First-principles data

At the r2SCAN with HSE06 band edges level, a Li-for-Zn substitution in spinel In₂ZnO₄ in Fd-3m (remark: further charges may be stable) shows a unpaired electrons (charge 0) of 1 and a unpaired electrons (charge -1) of 0.00. According to r2SCAN+rVV10, Sr3US6 in R-3c has an energy above hull of 44 meV/atom, a cohesive energy of 5.04 eV/atom, a density of 4.27 g/cm³ and a formation energy with spin-orbit coupling of -2.026 eV/atom. According to r2SCAN+rVV10, Bi₂Zr₃Sb in Cmcm has an interband ε2 (0.5 eV) of 31, an interband ε2 (0.75 eV) of 28, an interband ε2 (1 eV) of 28, an interband ε2 (1.25 eV) of 25, an interband ε2 (1.5 eV) of 26 and an interband ε2 (2 eV) of 21. According to r2SCAN+U, Rb2Ni(H2P2O7)2·2H2O in P-1 has a calculated least direct gap slope with log volume of -0.79 eV, a log moment slope with log volume of -0.02 and a hydrostatic bulk modulus of 22.9 GPa. At the r2SCAN+rVV10 shifted to the HSE06 gap level, C5H3AgN6 in P21/c shows an onset of direct absorption at 1 per μm of 3.03 eV, a calculated onset above band gap of 0.47 eV, an onset of direct absorption at 10 per μm of 3.06 eV, a direct absorption at 589 nm of 0.00 per μm and an efficiency of an ideal solar cell 0.5 μm thick by direct absorption of 3.4 %. According to DFT-r2SCAN, Sr4Sn4O11 in P1 (remark: signs depend on the cell's orientation) has a Pockels coefficient (r42) of 1.31 pm/V, a Pockels coefficient (r51) of 0.95 pm/V, a Pockels coefficient (r43) of -0.90 pm/V, a Pockels coefficient (r41) of -0.63 pm/V, a Pockels coefficient (r53) of 0.58 pm/V and a Pockels coefficient (r52) of 0.16 pm/V. According to DFT-r2SCAN, Au₄ZrMg₂Y in P4/mmm has a superconducting gap of 0.26 meV, a gap spread of 43 %, a London penetration depth of 46 nm, a coherence length of 320 nm, a Sommerfeld coefficient with phonon enhancement of 17 mJ/(K² mol of formula units) and a states of both spins at Fermi level of 0.52 per eV per atom. At the SOGGA level, Zn₂Pt₂IrNiTa₂ in C222 (-0.8% biaxial strain parallel to (001)) shows a density of states within about 0.2 eV of the Fermi level of 0.595 states/eV per atom, an energy relative to the unstrained cell of 2.682 meV/atom and a mean in-plane stress, positive in tension of -3.675 GPa.